C2H3Cl3 [Pnma] by r2SCAN+rVV10 => mean Bader charge on carbon atoms 0.19 e, mean Bader charge on hydrogen atoms 0.07 e, mean Bader charge on chlorine atoms -0.20 e
Zr2V3Mo [R-3m, #166] by r2SCAN meta-GGA => R(450 nm) 62 %, R(550 nm) 64 %, R(633 nm) 62 %, R(650 nm) 62 %
MgGaAlTe3Se [P1, #1] by r2SCAN+rVV10 and r2SCAN => αe 0.542, electron polaron binding energy 17 meV, e⁻ polaron eff. mass 0.42 m_0, effective LO phonon energy ħω_LO 31 meV
(001) Mn2B3 surface [Cmcm, #63], top layer Mn2B3, then Mn2B3 by r2SCAN meta-GGA => direction-averaged surface stress (tensile positive) 4.1 N/m
Cr2Si2O7 [C2/m, #12] by TASK => theoretical band gap 2.4 eV
Ba2MgAgZn2 [Ibam, #72] by r2SCAN meta-GGA => occupation n_5p per Ba atom 6.0, centroid of the occupied Ba 5p PDOS (EF = 0) -14.26 eV, occupation n_4d per Ag atom 9.9, centroid of the occupied Ag 4d PDOS (EF = 0) -4.94 eV, occupation n_3d per Zn atom 10, centroid of the occupied Zn 3d PDOS (EF = 0) -7.27 eV
V2W4Mo [P1] by r2SCAN meta-GGA (remark: metallic, and in good metals electrons carry most of the heat) => Pugh ratio (K/G) 2.37, P-wave velocity VP 5.44 km s⁻¹, shear sound velocity 2.83 km s⁻¹, average sound speed v_avg 3.17 km s⁻¹, θD 381 K, minimum phonon thermal conductivity 1.0 W m⁻¹ K⁻¹
RhIn2 [P4/mmm, #123] by r2SCAN meta-GGA => formation energy per atom -0.4 eV atom⁻¹
LuGaF6 [Fm-3m, #225] by HSE06 hybrid DFT => theoretical band gap 8.9 eV
C6H16N2O10Te2V2 [P-1] by r2SCAN+rVV10 => occupation n_2p per C atom 3.0, carbon 2p band centre (filled states only, valence band top at zero) -4.39 eV, occupation n_2p per O atom 4.9, oxygen 2p band centre (filled states only, valence band top at zero) -2.23 eV, occupation n_5s per Te atom 1.4, tellurium 5s band centre (filled states only, valence band top at zero) -7.53 eV
TiVSi2As2 [P4mm] by r2SCAN meta-GGA (remark: metallic, and in good metals electrons carry most of the heat) => Pugh ratio (K/G) 1.31, P-wave velocity VP 7.23 km s⁻¹, shear sound velocity 4.45 km s⁻¹, average sound speed v_avg 4.91 km s⁻¹, θD 593 K, minimum phonon thermal conductivity 1.5 W m⁻¹ K⁻¹
K2Be2Si6O15 [Cmc21, #36] by r2SCAN meta-GGA => position of the strongest Raman peak 579 cm-1, percentage of the total Raman spectral area in the strongest line 11, scattering efficiency of the strongest Raman line 6.4 ×10⁻⁹ per cm per sr, summed Raman efficiency ΣS_i (all peaks) 56 ×10⁻⁹ per cm per sr, average electronic dielectric constant 2.34
melt-quenched amorphous O66.67Hf33.33, O(i), average over sites, Fermi level at the valence band maximum, referenced to the O2 molecule by HSE06 hybrid DFT (remark: this method failed its lab check; a learned potential made the glass) => defect formation energy (q = +1) -0.09 eV, defect formation energy (q = 0) 0.87 eV, defect formation energy (q = -1) 3.06 eV, defect formation energy (q = -2) 4.54 eV
Ba2SnTe2S2 [P21/m, #11], electron carriers by HSE06 with spin–orbit coupling => maximum power factor per unit relaxation time (PF/τ) at room temperature 5.7 ×10¹⁰ W/(m K² s), maximum power factor per unit relaxation time (PF/τ) at 600 K 20 ×10¹⁰ W/(m K² s), maximum power factor per unit relaxation time (PF/τ) at 900 K 37 ×10¹⁰ W/(m K² s)
SrZnPdF6 [P312] by r2SCAN meta-GGA => palladium site moment 1.43 μ_B, fluorine site moment 0.07 μ_B
Rh2TaIn [P4/mmm, #123] by r2SCAN meta-GGA => R(450 nm) 49 %, R(550 nm) 57 %, R(633 nm) 57 %, R(650 nm) 58 %
zircon-type yttrium arsenate [I41/amd, #141] by r2SCAN meta-GGA => 298 K rms displacement ⟨u_c²⟩^(1/2) of yttrium atoms 0.059 Å, √⟨u_⊥c²⟩ of Y at 298 K 0.069 Å, 298 K rms displacement ⟨u_c²⟩^(1/2) of arsenic atoms 0.053 Å, √⟨u_⊥c²⟩ of As at 298 K 0.067 Å, 298 K rms displacement ⟨u_c²⟩^(1/2) of oxygen atoms 0.077 Å, √⟨u_⊥c²⟩ of O at 298 K 0.097 Å
LaCuGa2Al [I-4m2, #119] by r2SCAN meta-GGA => mean Bader charge on lanthanum atoms 1.44 e, mean Bader charge on copper atoms -0.44 e, mean Bader charge on gallium atoms -1.13 e, mean Bader charge on aluminum atoms 1.26 e
Zn2GeSiN4 [P21] by DD-r2SCANH with spin-orbit coupling => lowest direct band-to-band transition energy minus band gap in DD-r2SCANH 0.00 eV
Rb3Ag(SeO4)2 [P-3m1, #164] by r2SCAN meta-GGA => volume 17 A^3/atom
Hf2InAl [P4/mmm, #123] by r2SCAN meta-GGA => PDOS(EF) of hafnium 5d orbitals per eV per atom of Hf 0.91, PDOS(EF) of indium 5s orbitals per eV per atom of In 0.009, PDOS(EF) of indium 5p orbitals per eV per atom of In 0.18, PDOS(EF) of aluminum 3p orbitals per eV per atom of Al 0.22
TlPTeO5 [P-1] by r2SCAN meta-GGA => Vzz(Tl) 10.5 ×10²¹ V/m², Tl-site field-gradient asymmetry parameter 0.07, Vzz(P) -3.14 ×10²¹ V/m², P-site field-gradient asymmetry parameter 0.39, Vzz(Te) -59.6 ×10²¹ V/m², Te-site field-gradient asymmetry parameter 0.25
SnAs (tin arsenide) [R3m, #160], free-standing 2D crystal, layer count 3 by HSEsol+SOC (remark: doubtful) => E_vac − E_CBM 4.4 eV
CoRuRh2 [Pmmm, #47] by r2SCAN meta-GGA => maximum spin moment within an atomic sphere 2.05 μ_B